Computed values

At the r²SCAN level, Al1 Pd1 Ti1 (P63/mmc) shows a mass density of 6.54 g/cm3.
At the r²SCAN level, K2Zr(OH)6 (R-3) shows an E_hull of 5 meV atom⁻¹, an energy of cohesion of 4.35 eV atom⁻¹ and a mass density of 2.82 g/cm3.
According to GGA-PBEsol, Hg3 Pb2 Se5 (R3m) has a heat of formation of -0.2 eV atom⁻¹.
At the r2SCAN+rVV10 level, SnSe2 (Pa-3) (remark: doubtful) shows a density of electronic states g(E) within roughly 0.4 eV on either side of the Fermi level of 0.430 states/eV per atom.
According to r2SCAN+rVV10, amorphous In0.62Ge0.18Sn0.13Zn0.07O1.62 (remark: a learned potential made the glass) has a minimum thermal conductivity κ_min at 300 K from the Cahill model of 0.90 W m-1 K-1, a κ_min (Cahill-Pohl, high-T limit) of 1.0 W m-1 K-1, a longitudinal wave velocity of 4.96 km/s and a transverse sound velocity of 2.47 km/s.
According to r2SCAN+U+rVV10, CuCoF6 (C2/m) has an E_hull of 44 meV atom⁻¹ and a mass density of 4.35 g/cm3.
According to r2SCAN+U+rVV10, Br6 Li1 Na2 V1 (R3) has a μ_V of 1.86 μ_B.
According to HSE, karrooite (magnesium dititanate) has a κ_lat (a axis, 300 K, HSE06 BTE) of 10.81 W m-1 K-1, a phononic thermal conductivity κph parallel to the crystallographic b axis at 300 K from the BTE at the HSE06 level of 9.15 W m-1 K-1, a HSE06 κph(300 K) along the crystallographic c axis from the Peierls–Boltzmann equation of 9.76 W m-1 K-1, a phonon mean free path at which the normalized cumulative κL reaches 0.5 (BTE with HSE06, T = 300 K) of 70.9 nm, an average isotopically pure lattice thermal conductivity at 300 K (BTE, HSE06) of 9.94 W m-1 K-1 and a 4ph share of the total scattering rate of heat-carrying phonons at 300 K (HSE06 phonon BTE) of 7.2 %.